First-principles data

Task: estimate the r²SCAN result for CaCO3 (No. 182).
Answer: magnetic moment per formula unit 0.00 μB

Q: What does GGA-PBEsol give for Sn2Fe3Mo3 (No. 38) (remark: another spin order may be lower)?
A: The magnetic moment per formula unit is 6.97 μB.

Q: What does r²SCAN give for MgLi (No. 227)?
A: The magnetic moment per formula unit is 0.00 μB.

Task: estimate the r2SCAN+D3(BJ)-ATM result for Ru7Ge3Si (No. 187) (remark: another spin order may be lower).
Answer: magnetic moment per formula unit 3.29 μB